non-crystalline SiAlZrOxNy (Si:Al:Zr = 51:39:10, O:N = 61:39) / r²SCAN+rVV10 (remark: a learned potential made the glass) / site-averaged Al Born charge 2.82 e / site-averaged N Born charge -2.33 e / site-averaged O Born charge -1.97 e / site-averaged Si Born charge 3.24 e / site-averaged Zr Born charge 4.40 e
V₅B₂Sb (space group I4/mcm, #140) / r2SCAN / net spin moment 0.00 Bohr magnetons per atom
NbMo2SiC4 (space group P3m1), P3m1 order with 20% unlike pairs / PET-OMat-S (machine-learned potential) / cell volume per atom 12.6 Å3/atom
RbInUCl₆ (space group P3̄1c, #163) / r²SCAN+U / local magnetic moment on U 1.89 Bohr magnetons
C₁₈H₁₂ClN₃O₃ (space group P1̄, #2) / SevenNet-0+D3(BJ) (machine-learned potential) / lowest q = 0 optical phonon frequency ν_opt (minus sign if imaginary) 27.92 cm^-1
Ag2CrS2F (space group P-3m1), spins up-up-down-down / HSE06 / net spin moment 0.00 Bohr magnetons per atom
elpasolite Cs₂NaYbCl₆, -2.4% isotropic strain within the (001) plane / r2SCAN (remark: 4f levels left out) / E(ε) − E(0) 6.862 meV/atom / mean biaxial stress (tension positive) -1.484 GPa
P3̄1m Ta₂N(112̄1̄) grown on R3̄m Bi₂Se₃(0001) / r²SCAN+rVV10 (remark: this method failed a lab check: work of separation) / work of interfacial separation 2.17 J/m²